Simulation summary

| Formula | Space group | Case | Method | Remark | Result |
|---|---|---|---|---|---|
| ScTi2Zn3 | P4/mmm | - | r2SCAN | metallic, and in good metals electrons carry most of the heat | B/G 1.94; longitudinal sound velocity v_L 5.54 km s⁻¹; shear sound velocity 3.06 km s⁻¹; Debye velocity 3.41 km s⁻¹; θ_D 400 K; glass limit of κ_lat 1.0 W/(m·K) |
| tetragonal Au2AgAl | P4/mmm, #123 | - | r2SCAN | - | plasma frequency 7.77 eV; RMS Fermi velocity 12.6 ×10⁵ m/s; resistivity–mean free path product (ρλ) 10.5 ×10⁻¹⁶ Ω m²; minimum unscreened plasma frequency 7.11 eV; maximum Drude plasma frequency 8.08 eV; product of resistivity and electron mean free path along the most favourable axis 9.77 ×10⁻¹⁶ Ω m² |
| CsRbNaI3 | P21/m | - | r2SCAN+rVV10 | - | calculated bandgap energy 4.01 eV |
| monoclinic Mo2WAl3O12 | C2/m, #12 | - | LDA | - | D(E) averaged from about 0.4 eV below to about 0.4 eV above E_F 0.162 states/eV per atom |
| MgIrLi2 | F-43m | - | LDA | doubtful | avg. Fermi velocity v_F 6.407 10⁵ m/s |
| SbF3 | Pnma | - | r2SCAN+rVV10 | - | elastic constant C11 25.4 GPa; elastic constant C12 12.1 GPa; elastic constant C13 12.4 GPa; elastic constant C22 51.1 GPa; elastic constant C23 21.3 GPa; elastic constant C33 47.3 GPa |
| ε-tantalum nitride | P-62m, #189 | - | r2SCAN, harmonic | - | highest lattice vibrational frequency from the r2SCAN meta-GGA 712 1/cm; r2SCAN frequency of the softest cell-doubling mode (imaginary shown as negative) 106 1/cm; first phonon band gap edge ratio from r2SCAN (upper/lower, 1 when there is no gap) 2.18; volumetric heat capacity at 298 K in the harmonic approximation (r2SCAN) 2.614 MJ/(m³·K) |
| tetragonal Al2MoO6 | P42/mnm, #136 | (001)-oriented surface, film thickness 17.1 Å | HSE06 | - | average nearest-neighbour interatomic distance 1.844 Å; height difference between the highest and lowest nuclei in the film 15.63 Å; shortest interatomic distance 1.736 Å |